Simulation summary

Within DFT-HSE06, NaScAg2Cl6 (space group R3) is found to have a computed band gap of 4.56 eV.
ordered W$_{0.25}$Mo$_{0.75}$Cr (space group Pmmm, #47) was studied in DFT-r2SCAN, where its log moment slope with log volume equals 10.3 and its hydrostatic bulk modulus equals 245 GPa.
C6H14O2S2 (space group P-1) was studied in r²SCAN+rVV10, where its elastic constant (C45) equals -0.4 GPa, its elastic constant (C46) equals 1.5 GPa and its elastic constant (C56) equals -2.0 GPa.
CuGaO$_2$(01$\bar{1}$2) (R$\bar{3}$m) on a TaRuSb(110) (F$\bar{4}$3m) substrate was studied in r²SCAN+rVV10, where its work of separation equals 1.84 J/m², its shortest distance across equals 2.04 Å and its interface dipole equals -0.24 eV.
HfPo (space group P6$_3$/mmc, #194) was studied in PBEsol+SOC, where its density of states within about 0.2 eV of the Fermi level equals 0.317 states/eV per atom.
Within r²SCAN+rVV10, InAlTe$_3$ (space group Cc, #9) (at 600 K) is found to have a frequency below which heat is carried (50%) of 25 cm-1 and a frequency below which heat is carried (90%) of 52 cm-1.
Ta$_2$NiAs (space group Amm2, #38) was studied in DFT-r2SCAN, where its permittivity at 633 nm (ε1) equals 8.4 and its permittivity at 633 nm (ε2) equals 24.
Within DFT-r2SCAN, InCrS$_2$ (space group P6$_3$/mmc, #194) (remark: the magnetic order is undecided) is found to have a largest atomic moment of 2.82 μB, a magnetisation of 0.44 T, a size of the spin polarisation at Fermi level of 80 % and a lead of parallel spins over the best other order of 6 meV per magnetic atom.
Within r²SCAN+rVV10, LaIn$_2$Bi$_2$ (space group Cmcm, #63) is found to have a volume of 29.5 Å³ per atom.
Within PBEsol + spin-orbit coupling, Sc$_2$Ni$_2$Sn (space group P4/mbm, #127) is found to have a phonon-limited resistivity at 300 K of 27.0 μΩ cm.
Within DFT-r2SCAN, La2MgNi2 (space group Immm) is found to have a site moments (Ni) of 0.10 μB.
KSmP$_4$O$_{12}$ (space group C2/c, #15) was studied in DFT-r2SCAN (remark: 4f levels left out), where its gap slope with pressure equals 128 meV/GPa, its computed gap slope with log volume equals -4.22 eV, its computed least direct gap slope with log volume equals -4.22 eV and its hydrostatic bulk modulus equals 33.0 GPa.
Within PBEsol+SOC, VCo$_2$ (space group Fd$\bar{3}$m, #227) is found to have a density of states within about 0.2 eV of the Fermi level of 1.937 states/eV per atom.
Hf5Fe4Zn (space group P4/mmm) was studied in DFT-r2SCAN, where its Neel temperature equals 373 K, its mean field temperature equals 521 K and its Curie Weiss temperature equals 368 K.
Mg$_6$Rh$_5$Bi (space group Immm, #71) was studied in DFT-r2SCAN, where its interband ε2 (0.5 eV) equals 69, its interband ε2 (0.75 eV) equals 52, its interband ε2 (1 eV) equals 45, its interband ε2 (1.25 eV) equals 36, its interband ε2 (1.5 eV) equals 26 and its interband ε2 (2 eV) equals 16.
Within DFT-r2SCAN, Y$_3$Au$_2$Zn$_4$ (space group C2/m, #12) is found to have an interband ε2 (0.5 eV) of 64, an interband ε2 (0.75 eV) of 53, an interband ε2 (1 eV) of 36, an interband ε2 (1.25 eV) of 20, an interband ε2 (1.5 eV) of 16 and an interband ε2 (2 eV) of 11.